crystal & symmetry & theory & magnetic moment [μB/formula unit] \\
\hline
Tl2SnF6 & P-3m1 & PBE & 0.00 \\
Hg8Tl & I4/mmm & r2SCAN+rVV10 & 0.00 \\